DFT-r2SCAN run on hexagonal W4Hf9As (P6_3/mmc, no. 194) finished: bulk modulus B = 151 GPa